With r²SCAN, we obtain for hexagonal intermetallic ErMgPd (P$\bar{6}$2m) an electric field gradient V$_{zz}$ at Mg of 0.49 ×10²¹ V/m², an EFG asymmetry (Mg) of 0.46, a magnitude of e²qQ/h at the Mg site of 2.36 MHz and a highest Mg NQR frequency of 0.681 MHz. Calculations on a P6$_3$mc AlN(11$\bar{2}$0)/C2/c BiVO$_4$(010) junction with r²SCAN+rVV10 yield a work of separation of 2.41 J m⁻², a minimum atom–atom distance between film and substrate of 1.80 Å and an interface dipole of -0.915 eV. Calculations on a neutral vacant Y site (Va$_\text{Y}$) in orthorhombic yttrium iridium silicide (Y$_4$IrSi$_3$) (Pmm2) with r²SCAN yield a net magnetic moment of the vacancy supercell relative to the pristine supercell of -1.22 Bohr magnetons. Calculations on trigonal intermetallic NiCu$_2$ (P$\bar{3}$m1) with r²SCAN yield a nearest-neighbour Ni–Cu distance of 2.49 Å. Calculations on monoclinic indium selenide (In$_2$Se$_5$) (C2/c) with r²SCAN+rVV10 yield an in-plane conduction-band effective mass of 0.35 mₑ, a density-of-states mass of conduction electrons of 0.44 mₑ, an effective conduction band density of states (300 K) of 7.4e+18 per cm³, a CB1–CB2 separation of 0.00 eV, an effective mass of holes of 1.8 mₑ and an in-plane m$_h$* of 1.2 mₑ. Calculations on orthorhombic rhodium silicide (Rh$_2$Si) (Pnma) with r²SCAN (remark: metallic, and in good metals electrons carry most of the heat) yield a Wiedemann–Franz electronic thermal conductivity at 300 K of 14 W/mK, a bulk-to-shear modulus ratio of 3.01, a v$_l$ of 5.95 km/s, a shear-wave speed c$_s$ of 2.85 km/s, a Debye velocity of 3.21 km/s, a Debye temperature of 405 K and a minimum lattice thermal conductivity κ$_{min}$ of 1.2 W/mK. With r²SCAN+rVV10, we obtain for amorphous Al56Hf23La16Sr5 oxide (remark: a learned potential made the glass) a density (d) of 5.435 g/cc, a Young's modulus of 116.805 GPa, a mean coordination of the cations of 5.440, an avg. bond length of 2.079 Å and a ΔE$_f$ of -3.449 eV/atom. Calculations on Ca5As4 (Cmce) with r²SCAN + SOC (remark: The undoped crystal's own electrons and holes change the coefficient by 10 μV/K or more up to 10¹⁹ per cm³ at 600 K and up to 10²⁰ at 900 K, and the second set's often at heavier doping and lower temperature too. Those values, of which some even have their sign reversed, hang on the gap, and on giving electrons and holes the same relaxation time. r2SCAN usually makes a gap too narrow. HSE06 gives these bands a gap of 0.80 eV) yield a thermopower S (undoped, a direction, 300 K) of 491 uV/K, a thermopower S (undoped, a direction, 600 K) of 310 uV/K, a thermopower S (undoped, a direction, 900 K) of 244 uV/K, an intrinsic b-axis thermopower at 300 K of -78 uV/K, an intrinsic b-axis thermopower at 600 K of -106 uV/K and an intrinsic b-axis thermopower at 900 K of -120 uV/K. Calculations on monoclinic intermetallic La$_4$Co$_4$Ga (C2/m) with r²SCAN yield a maximum spin moment within an atomic sphere of 1.49 Bohr magnetons. With r²SCAN+rVV10 shifted to the HSE06 gap, we obtain for CrPS4 (P-1) a zero-frequency electronic refractive index of 2.45, an electronic contribution to the dielectric constant of 5.98, a real refractive index (589 nm) of 2.63, a double refraction at long wavelengths of 0.486, a refractive-index anisotropy at 589 nm of 0.639 and a direct optical absorption onset E$_{onset}$ at 1 μm⁻¹ of 2.63 eV. With r²SCAN+U, we obtain for CuInF5 (C2/c) an enthalpy of formation of -2.39 eV/atom. Calculations on the (312) surface plane of orthorhombic ordered TiGe$_{0.25}$Si$_{1.75}$ (I2$_1$2$_1$2$_1$) (terminated by Ti$_2$Si$_4$ over Ti$_2$GeSi$_3$) with r²SCAN yield a work function φ of 4.16 eV. Calculations on tetragonal intermetallic Hf$_4$MnFe$_3$ (P4/mmm) with r²SCAN yield a magnitude of m$_s$(Mn) with SOC of 2.92 Bohr magnetons, a magnitude of m$_s$(Fe) with SOC of 1.12 Bohr magnetons and a net μ$_{spin}$ (SOC) of 1.49 μB per formula unit. With HSE06, we obtain for tetragonal intermetallic CaCoSn (P4/nmm) an enthalpy of formation of -0.46 eV/atom. With r²SCAN, we obtain for monoclinic ordered Sc$_3$GeSe$_{0.5}$S$_{1.5}$ (C2/m) a mean interband ε″ (800–2500 nm) of 11. Calculations on Br replacing S (Br$_\text{S}$) in hexagonal gallium monosulfide (P$\bar{6}$m2) (site 2i at 2/3 1/3 0.15) with r²SCAN+rVV10 with HSE06 band edges yield a (0/+) charge transition level above the VBM of 1.67 eV, a (0/+) charge transition level below the CBM of 0.73 eV, a (−/0) charge transition level above the VBM of 1.86 eV and a (−/0) charge transition level below the CBM of 0.54 eV. Calculations on monoclinic C$_6$H$_4$CaN$_2$O$_5$ (P2$_1$/c) with r²SCAN+rVV10 yield a compression modulus of 30 GPa. With r²SCAN with HSE06 band edges, we obtain for the SrGe/Ge(111) interface a Schottky barrier to the conduction band of 0.74 eV and a Schottky barrier to the valence band of -0.09 eV. Calculations on trigonal Pb$_3$Mg$_3$Se$_5$Te (P3m1) (on the lattice of Mg3Cd3Se5Te) with HSE06 yield an electron effective mass of 0.47 mₑ. Calculations on a vacant Ge site (Va$_\text{Ge}$) in monoclinic Mg$_3$CaGeN$_4$ (Cm) (in equilibrium with the phases into which the crystal would decompose) with r²SCAN with HSE06 band edges yield a formation energy at the VBM for charge state +2 of 2.24 eV, a formation energy at the VBM for charge state +1 of 3.22 eV, a formation energy at the VBM for charge state 0 of 4.13 eV, a formation energy at the VBM for charge state -1 of 6.20 eV, a formation energy at the VBM for charge state -3 of 9.14 eV and a formation energy at the VBM for charge state -4 of 11.33 eV. Calculations on S replacing N (S$_\text{N}$) in cubic Zn$_4$P$_6$ON$_{12}$ (I$\bar{4}$3m) with r²SCAN with HSE06 band edges (remark: further charges may be stable) yield a PL band width W(300 K) for hole capture by the -1 state of 0.62 eV. Calculations on monoclinic lithium cobalt titanium selenide (LiCoTiSe$_3$) (P2$_1$/m) with r²SCAN yield an energy above the convex hull of 35 meV per atom, an atomization energy per atom of 4.12 eV/atom and a theoretical density of 4.66 g/cc. With r²SCAN, we obtain for cubic intermetallic MgLa$_3$Ru (Pm$\bar{3}$m) a theoretical density of 5.315 g/cc, a mean NN distance of 2.995 Å, an a of 5.533 Å and an average distance from the Ru site to its 6 nearest neighbors of 2.766 Å. Calculations on rhombohedral lanthanum yttrium chloride (LaYCl$_6$) (R$\bar{3}$) with r²SCAN+rVV10 yield an energy above the convex hull of 85 meV per atom, an atomization energy per atom of 4.76 eV/atom and a theoretical density of 3.12 g/cc. With r²SCAN, we obtain for hexagonal intermetallic YCu$_2$Ga (P6$_3$/mmc) an electric field gradient V$_{zz}$ at Ga of 8.57 ×10²¹ V/m², an EFG asymmetry (Ga) of 0.00, a magnitude of e²qQ/h at the Ga site of 35.4 MHz and a highest Ga NQR frequency of 17.7 MHz. Calculations on Be on B's site in Sr6ScAl(BO3)6 (R-3) with r²SCAN with HSE06 band edges yield a FWHM at 300 K of the luminescence from electron capture by a centre of charge 0 of 0.66 eV. Calculations on tetragonal calcium scandium palladium germanide (Ca$_2$ScPd$_4$Ge$_3$) (P$\bar{4}$m2) with HSE06 yield an enthalpy of formation of -0.87 eV/atom. Calculations on La2MgSn2 (P4/mbm) with r²SCAN yield a Fermi-level density of states of 0.43 per eV per atom. With LDA, we obtain for tetragonal intermetallic IrAgCu$_2$ (P4/mmm) (at 2.5 GPa) an electronic density of states near the Fermi level (within about 0.2 eV) of 0.871 states/eV per atom and an average Fermi velocity of 3.596 10⁵ m/s. With r²SCAN+U, we obtain for rhombohedral calcium lanthanum manganese oxide (CaLa$_2$MnO$_6$) (R$\bar{3}$) a nearest-neighbour Mn–O distance of 1.91 Å, a nearest-neighbour Ca–O distance of 2.25 Å and a nearest-neighbour La–O distance of 2.39 Å. With PBEsol+DMFT, we obtain for inverse perovskite AlTi$_3$N (+3.6% uniaxial strain along [001]) a highest long-lived on-site d-electron moment in the paramagnetic (PM) phase of 0.219 Bohr magnetons, a largest instantaneous d-electron local moment of 1.620 Bohr magnetons and a mass enhancement m*/m of 1.265. Calculations on hexagonal intermetallic ScMgPd (P$\bar{6}$2m) with r²SCAN yield an electric field gradient V$_{zz}$ at Sc of 1.03 ×10²¹ V/m², an EFG asymmetry (Sc) of 0.55, a magnitude of e²qQ/h at the Sc site of 5.50 MHz, a highest Sc NQR frequency of 1.14 MHz, an electric field gradient V$_{zz}$ at Mg of 0.36 ×10²¹ V/m² and an EFG asymmetry (Mg) of 0.78.